Computed values

Sc4GaC2Sb [P-6m2] by r²SCAN+rVV10 => unit-cell volume 139.5 Å³, number of atoms in the cell 8